Calculated properties

crystal & symmetry & method & remark & result \\
\hline
As1 Ba1 Na1 & P6$_3$/mmc, no. 194 & r2SCAN meta-GGA & doubtful: the gap is so narrow that the bands may be inverted & electron effective mass m* 0.12 m_e \\
Cu4 Si1 & I4/m, no. 87 & PET-OMat-S (machine-learned potential) & - & bulk modulus 139 GPa \\
Bi5 S1 Sr8 & I$\bar{4}$, no. 82 & r2SCAN+rVV10 & - & electric field gradient V$_{zz}$ at S 2.06 ×10²¹ V/m²; electric field gradient asymmetry η at the sulfur nucleus 0.00; abs(C$_Q$) for S 3.46 MHz; highest NQR transition frequency for S 1.73 MHz \\
Ba1 Cu1 S1 Se2 Sm1 & Cmcm, no. 63 & r2SCAN+rVV10 & - & shortest Cu–S distance 2.43 Å; shortest Cu–Se distance 2.46 Å; shortest Sm–S distance 2.76 Å; shortest Ba–S distance 3.16 Å \\